Calculated properties

HSE run on SnPb5SeTe2S3 (Pm, #6) finished: mean atomic volume = 30.9 Å^3/atom
PET-OMat-S+D3(BJ) (machine-learned potential) run on AsNS2F6 (C2/m, #12) finished: mean atomic volume = 15.9 Å^3/atom
r²SCAN run on Zr2SnC MAX phase (P63/mmc, #194) finished: mean atomic volume = 18.1 Å^3/atom
r²SCAN run on CuAlGaS3Br (Cm, #8) finished: mean atomic volume = 21.6 Å^3/atom
HSE run on AgCdAlTe3 (C222, #21) finished: mean atomic volume = 32.3 Å^3/atom
r2SCAN+rVV10 run on SrSnO2 (Pmmn) finished: mean atomic volume = 20.5 Å^3/atom
r2SCAN+rVV10 run on C18H28Br2O2 (P-1, #2) finished: mean atomic volume = 9.0 Å^3/atom
r²SCAN run on La2ZnP4 (P-4m2, #115) finished: mean atomic volume = 21.8 Å^3/atom